Simulation summary

Th3N4 in R-3m, calculated at 600 K by r²SCAN → κL along a in a single 100 nm grain 2.5 W/mK, b-axis lattice thermal conductivity of a single 100 nm grain 2.5 W/mK, single-grain lattice thermal conductivity κl (c axis, 100 nm grain) 1.8 W/mK
Cu2HgO4 in I41/a, calculated at 300 K by r²SCAN → κL along a in a single 100 nm grain 3.2 W/mK, b-axis lattice thermal conductivity of a single 100 nm grain 3.2 W/mK, single-grain lattice thermal conductivity κl (c axis, 100 nm grain) 4.5 W/mK
2H-AgGaO2 in P63/mmc, calculated at 600 K by r²SCAN → κL along a in a single 100 nm grain 7.4 W/mK, b-axis lattice thermal conductivity of a single 100 nm grain 7.4 W/mK, single-grain lattice thermal conductivity κl (c axis, 100 nm grain) 8.1 W/mK
Cr2Se3S in P3m1, at 300 K by r2SCAN+rVV10 → κL along a in a single 100 nm grain 20 W/mK, b-axis lattice thermal conductivity of a single 100 nm grain 20 W/mK, single-grain lattice thermal conductivity κl (c axis, 100 nm grain) 0.54 W/mK